formula; space group; system; experiment; functional; CV at 298 K (harmonic, r²SCAN+U) [J/(mol K)]
MoSrRa₂O₆; I4/m, no. 87; -; -; r2SCAN+U, harmonic, at constant volume; 209
LiCuO2; C2/m; -; -; r2SCAN+U, harmonic, at constant volume; 75.2
La327 (La3Ni2O7); P2₁/m, no. 11; element: O; -; r2SCAN+U, harmonic, at constant volume; 250
tungsten trioxide (WO3); Cc, no. 9; -; WO3 (phase not stated): heat capacity = 18.16 cal/(mol K) (297 K, mean value over a temperature interval); r2SCAN+U, harmonic, at constant volume; 71.2
V₃CrLi₄O₈; R3̄m, no. 166; -; -; r2SCAN+U, harmonic, at constant volume; 299
sodium cuprate(III) (NaCuO2); Pnma, no. 62; -; -; r2SCAN+U, harmonic, at constant volume; 77.6
CaCu2O2; Pnma; element: Ca; -; r2SCAN+U, harmonic, at constant volume; 104.5
AlVO4; P3121; element: V; -; r2SCAN+U, harmonic, at constant volume; 100.8
lithium metatitanate (Li2TiO3); Imm2, no. 44; -; Li2TiO3 (C2/c): heat capacity = 111 J/(mol K) (298 K); r2SCAN+U, harmonic, at constant volume; 109.8
WAlO₄; C2/m, no. 12; -; -; r2SCAN+U, harmonic, at constant volume; 102.0
MnMgO₂; R3̄m, no. 166; -; -; harmonic phonons (r2SCAN+U, with PBEsol+U's Born charges); 80.0
FeK₂GeO₄; I4̄, no. 82; -; -; harmonic phonons (r2SCAN+U, with PBEsol+U's Born charges); 162.4
Li4MoO5; C2/c; -; -; r2SCAN+U, harmonic, at constant volume; 180